DFT results

BaLi₂SiSe₄ (I-42m) / DFT-LDA (remark: doubtful: it includes the strain energy of another functional's geometry) / E_f: -1.2 eV atom⁻¹
AgMg₄ (I4/m) / r2SCAN meta-GGA / E_f: -0.1 eV atom⁻¹
Ti3TaAl2C2 (P3m1) / r2SCAN meta-GGA / E_f: -0.8 eV atom⁻¹
Ga₂AuTe₄ (P-42m) / r2SCAN+rVV10 / E_f: -0.2 eV atom⁻¹
(InₓSc₁₋ₓ)₂O₃ (x = 0.25) (Ia-3), random substitutional alloy / r2SCAN meta-GGA / E_f: -3.3 eV atom⁻¹
Ir₃AlBa₂O₁₂ (R-3m) / r2SCAN meta-GGA / E_f: -1.7 eV atom⁻¹
ScSrPO (Pmc2₁) / r2SCAN meta-GGA / E_f: -2.3 eV atom⁻¹
covellite CuS (P63/mmc), on the r2SCAN structure / RPA / E_f: -0.3 eV atom⁻¹; vs measured: formation enthalpy = -0.275 eV/atom (298 K)
K2CeMgSe4 (P2/m) / r2SCAN+rVV10 / E_f: -1.7 eV atom⁻¹
Ag2CdSiO4 (I-4) / HSE06 hybrid DFT (remark: doubtful: it includes the strain energy of another functional's geometry) / E_f: -1.4 eV atom⁻¹
SnP₂Se₆ (R3) / r2SCAN meta-GGA / E_f: -0.2 eV atom⁻¹
Pd₆FeV₂ (Fmmm) / r2SCAN meta-GGA / E_f: -0.3 eV atom⁻¹
SrY2In3 (P4/mmm) / r2SCAN meta-GGA / E_f: -0.6 eV atom⁻¹
YNa₂RbCl₆ (R3) / r2SCAN meta-GGA / E_f: -2.4 eV atom⁻¹
Ni14CuGa (Amm2) / r2SCAN meta-GGA / E_f: 0.0 eV atom⁻¹
InLaBr (R-3m) / r2SCAN+rVV10 / E_f: -1.4 eV atom⁻¹
CdZn₃Mg₂Se₄Te₂ (P1) / GGA-PBEsol / E_f: -0.7 eV atom⁻¹
RbCsHI₃ (Cmcm) / r2SCAN+rVV10 / E_f: -1.1 eV atom⁻¹
monoclinic LiBO₂ / r2SCAN meta-GGA / E_f: -2.5 eV atom⁻¹; vs measured: formation enthalpy = -1032.2 kJ/mol (298.15 K)
In₂PdIrSr (P4/nmm) / r2SCAN meta-GGA / E_f: -0.5 eV atom⁻¹
Zn₂Ag₂Pb₃P₄ (P-3m1) / vdW-DF-cx (remark: doubtful: it includes the strain energy of another functional's geometry) / E_f: 0.0 eV atom⁻¹
Sc₄AsTe₃ (Cmmm) / r2SCAN+rVV10 / E_f: -1.4 eV atom⁻¹
Cs3MgBr6 (Cmc21) / r2SCAN+rVV10 / E_f: -1.7 eV atom⁻¹
WNbZr₂S₈ (Imm2) / r2SCAN+D3(BJ) / E_f: -1.3 eV atom⁻¹
Ir₆TiZr (P4/mmm) / GGA-PBEsol / E_f: -0.7 eV atom⁻¹
Mo₂YN₅ (Cmce) / r2SCAN meta-GGA / E_f: -0.9 eV atom⁻¹
CdCl2-type NiCl₂ / PET-OMATPES (a learned potential that was trained on r2SCAN), at its own relaxed structure and not DFT's / E_f: -1.1 eV atom⁻¹; vs measured: formation enthalpy = -75 kcal/mol (298 K)
PuCuKS₃ (Cmcm) / r2SCAN meta-GGA / E_f: -1.5 eV atom⁻¹
α-ZrS₂O₈ / r2SCAN meta-GGA / E_f: -2.0 eV atom⁻¹; vs measured: formation enthalpy = -2217.1 kJ/mol (298 K)
ZnMgO₂ (Pna2₁) / HSE06 hybrid DFT / E_f: -2.1 eV atom⁻¹
Th₂AcRb₃Te₆ (C2/m) / r2SCAN+rVV10 / E_f: -1.5 eV atom⁻¹
Ba6SbAs2P (P21/c) / r2SCAN+rVV10 / E_f: -1.2 eV atom⁻¹